Simulation summary

| Crystal | Space group | System | Theory | Remark | Result | measured |
|---|---|---|---|---|---|---|
| Sm2SCl4 | C2/c | - | r2SCAN meta-GGA | - | vibrational free energy (50 K) 29 meV/atom; vibrational free energy (100 K) 25 meV/atom; vibrational free energy (200 K) 4 meV/atom; vibrational free energy (298 K) -27 meV/atom; vibrational free energy (600 K) -167 meV/atom; vibrational free energy (1000 K) -412 meV/atom | - |
| Ir(001) deposited on BaO-terminated BaZrO3(001) | - | - | r2SCAN+rVV10 | this method failed a lab check: a work of adhesion's change between two substrates | work of separation 1.31 J/m²; work of adhesion (at most twice the metal's surface energy) 1.31 J/m²; contact angle 129 degrees | - |
| rhombohedral Cs3Mo2N5 | R-3c | - | HSE06 hybrid DFT | - | volume 23.4 Å³ per atom | - |
| monoclinic La3Ga2Al4 | C2/m | - | r2SCAN meta-GGA | - | bulk modulus 67 GPa | - |
| tetragonal CdIn2GeN4 | I-42m | - | r2SCAN meta-GGA | - | magnetic moment 0.00 μB per atom | - |
| Hf2PtCu3 | P4mm | - | r2SCAN meta-GGA | - | magnetisation 0.028 T; spin polarisation at Fermi level 9 % | - |
| rhombohedral Tl2Ca3Cl8 | R-3m | - | r2SCAN meta-GGA | - | calculated band gap 5.11 eV | - |
| 27R-silicon carbide | R3m | Al substituting for Si, 3a site at (0, 0, 0.44) | r2SCAN with HSE06 band edges | further charges may be stable | transition level above valence band (0/-1) 0.53 eV; transition level below conduction band (0/-1) 2.39 eV | SiC (4H, P63mc): defect level above the valence band 0.2 eV (for Al, acceptor); SiC (phase not stated): defect level above the valence band 0.25 eV (for Al, acceptor) |